Computed values

According to r2SCAN with HSE06 band edges, Ge(P) in rhombohedral Cu4SnP10 (space group No. 160) (Wyckoff site 9b, x = 0.17, y = 0.83, z = 0.33, growth conditions minimizing the defect formation energy) has a formation energy ΔE_f with the Fermi level at the center of the bandgap of 0.82 eV.